Simulation summary

Task: estimate the r²SCAN result for hexagonal TmHg₆Tl (P6̄m2).
Answer: density 13.33 g/cm³, energy above competing phases 44 meV/atom and states at Fermi level 0.43 per eV per atom

Task: estimate the PBE result for CrTa3O6 (P6322).
Answer: density 9.91 g/cm³, energy above competing phases 207 meV/atom and cohesive energy 6.92 eV/atom

Task: estimate the r²SCAN result for schiavinatoite (NbBO₄).
Answer: density 5.23 g/cm³ and cohesive energy 6.80 eV/atom
As measured, it has a density of 5.27 g/cm³ (zircon type, X-ray density).

Task: estimate the r²SCAN result for cubic NaBaGdWO₆ (F4̄3m).
Answer: density 6.78 g/cm³, energy above competing phases 50 meV/atom and cohesive energy 6.10 eV/atom

Q: What does PBE give for trigonal RuPd₂ (P3̄m1)?
A: The density is 11.73 g/cm³, the energy above competing phases is 36 meV/atom, the cohesive energy is 4.69 eV/atom and the states at Fermi level is 1.63 per eV per atom.

Task: estimate the r²SCAN result for monoclinic Bi₂MgTiO₆ (P2₁/c).
Answer: density 8.08 g/cm³, energy above competing phases 33 meV/atom and cohesive energy 5.03 eV/atom

Task: estimate the optB86b-vdW result for tetragonal PbF₄ (I4₁/amd).
Answer: density 6.96 g/cm³ and energy above competing phases -164 meV/atom
Experiment gives PbF4 (tetragonal, I4/mmm) a density of 6.7 g/cm³ (298 K).

Task: estimate the r²SCAN result for hexagonal SrGa₂ (P6/mmm).
Answer: density 4.89 g/cm³, energy above competing phases -54 meV/atom, cohesive energy 3.09 eV/atom and states at Fermi level 0.38 per eV per atom

Task: estimate the r²SCAN+rVV10 result for Mn2As (P4/nmm).
Answer: density 6.78 g/cm³, energy above competing phases -42 meV/atom, cohesive energy 3.71 eV/atom and states at Fermi level 0.36 per eV per atom

Q: What does r²SCAN give for cubic ScCu₄Sn (F4̄3m)?
A: The density is 7.95 g/cm³, the energy above competing phases is 98 meV/atom, the cohesive energy is 4.02 eV/atom and the states at Fermi level is 0.64 per eV per atom.

Q: What does r²SCAN give for AlB2-type TaB2 (P6/mmm)?
A: The density is 12.30 g/cm³, the cohesive energy is 7.46 eV/atom and the states at Fermi level is 0.31 per eV per atom.
Experimentally, it has a density of 12.54 g/cm³ and a cohesive energy of 502.9 kcal/mol (derived from the formation enthalpy).

Q: What does r²SCAN give for tetragonal Cs₃NbTe₄ (P4̄2₁c)?
A: The density is 4.19 g/cm³ and the energy above competing phases is -69 meV/atom.

Q: What does rev-vdW-DF2 give for rhombohedral MgGeBr₄ (R3̄m)?
A: The density is 4.10 g/cm³ and the energy above competing phases is 4 meV/atom.

Task: estimate the r²SCAN result for rhombohedral KLiPb₂Te₃ (R3m).
Answer: density 5.86 g/cm³, energy above competing phases 25 meV/atom and cohesive energy 2.93 eV/atom

Task: estimate the PBE result for orthorhombic CsKSe (Pnma).
Answer: density 3.47 g/cm³ and cohesive energy 2.50 eV/atom

Task: estimate the PBEsol result for trigonal PtAl₂ (P3̄m1).
Answer: density 9.019 g/cm³, mean distance to the nearest neighbour 2.601 Å, lattice constant a 2.923 Å, lattice constant c 6.196 Å and mean distance from the Al site to its 12 nearest neighbours 2.813 Å
As measured, PtAl2 (Fm-3m) has a density of 7.963 g/cm³ (X-ray).

Task: estimate the r²SCAN result for Rb2LuSi4O10F (P21/m).
Answer: density 3.85 g/cm³, energy above competing phases -44 meV/atom and cohesive energy 6.12 eV/atom

Q: What does r²SCAN give for tetragonal Cu₂ZnTiS₄ (I4̄)?
A: The density is 4.06 g/cm³, the energy above competing phases is 35 meV/atom and the cohesive energy is 4.12 eV/atom.

Task: estimate the PBEsol result for HfTiN2 (P-6m2).
Answer: density 10.16 g/cm³, mean distance to the nearest neighbour 2.168 Å, lattice constant a 3.031 Å, lattice constant c 5.226 Å and mean distance from the Ti site to its 6 nearest neighbours 2.152 Å

Task: estimate the PBE result for V2Rh3PtGe2 (P-4m2).
Answer: density 10.97 g/cm³, cohesive energy 5.57 eV/atom and states at Fermi level 0.66 per eV per atom

Q: What does r²SCAN give for Mg6SbPN2 (I4/mmm)?
A: The density is 3.53 g/cm³, the energy above competing phases is 20 meV/atom and the cohesive energy is 3.38 eV/atom.

Q: What does r²SCAN+D4 give for orthorhombic ThSbTe (Immm)?
A: The density is 8.14 g/cm³ and the energy above competing phases is 52 meV/atom.

Task: estimate the r²SCAN result for cementite-type Pd₃P.
Answer: density 9.92 g/cm³, energy above competing phases -54 meV/atom, cohesive energy 4.43 eV/atom and states at Fermi level 0.32 per eV per atom
In experiments on it, the density is 10.275 g/cm³ (x-ray).

Q: What does PBEsol give for Cu4IBr3 (P-43m)?
A: The density is 5.621 g/cm³, the mean distance to the nearest neighbour is 2.449 Å, the lattice constant a is 5.682 Å, the mean distance from Br to its 4 nearest neighbours is 2.437 Å and the mean distance from I to its 4 nearest neighbours is 2.533 Å.